First-principles data

With DFT (r2SCAN), we obtain for orthorhombic ordered Y2Se1.5S1.5 (#26) a unit cell volume of 466.1 Å³, a number of atoms in the cell of 20 and a volume per atom of 23.30 Å³.

With hybrid DFT (HSE06), we obtain for orthorhombic CaEuPdPtGe6 (#38) a unit cell volume (Z = 2) of 401.2 Å³.

With DFT (PBEsol), we obtain for cubic iron(II) oxide (#225) a unit cell volume (Z = 4) of 74.16 Å³.

With hybrid DFT (HSE06), we obtain for monoclinic Li2CuVS3Se (#8) a unit cell volume of 395.5 Å³ and a number of atoms in the cell of 16.

With r2SCAN+rVV10, we obtain for Li4I3Br (I-42m) a unit cell volume (16 atoms) of 484.8 Å³.

With DFT (PBEsol), we obtain for cubic lithium oxide (#224) a unit cell volume of 70.85 Å³ and a number of formula units Z of 2.

Calculations on Mg5TaO6 (C2/m) with r2SCAN+rVV10 (remark: doubtful: a missing or small moment may come from starting with too little spin, or none) yield a unit cell volume of 235.8 Å³, a number of formula units Z of 2 and a volume per atom of 9.824 Å³.

With hybrid DFT (HSE06), we obtain for BeZn3S4 (P-43m) a unit cell volume (8 atoms) of 147.3 Å³.

Calculations on orthorhombic InGaAl2PAs3 (#38) with DFT (PBEsol) yield a unit cell volume of 375.0 Å³, a number of formula units Z of 2 and a volume per atom of 23.44 Å³.

With r2SCAN+rVV10, we obtain for monoclinic indium chromium chloride (InCrCl6) (#5) a unit cell volume (16 atoms) of 388.6 Å³.

Calculations on tetragonal Zr-V-Cu-Ga compound ZrVCu2Ga4 (#99) with hybrid DFT (HSE06) yield a unit cell volume of 122.3 Å³ and a number of formula units Z of 1.

With r2SCAN+rVV10, we obtain for trigonal calcium hydroxychloride (#156) a unit cell volume of 63.48 Å³ and a number of formula units Z of 1.

With SCAN, we obtain for tetragonal ordered W0.5Mo0.5GeSi (#99) a unit cell volume (6 atoms) of 84.40 Å³.

Calculations on Au2ZnGeS3Te (Cm) with DFT (r2SCAN) yield a unit cell volume of 376.0 Å³ and a number of formula units Z of 2.

Calculations on triclinic calcium titanium oxide (CaTi2O5) (#2) with DFT (r2SCAN) yield a unit cell volume (Z = 2) of 198.1 Å³.

Calculations on monoclinic Cd4AsSe2I (#5) with DFT (PBEsol) yield a unit cell volume of 482.5 Å³, a number of formula units Z of 2 and a volume per atom of 30.16 Å³.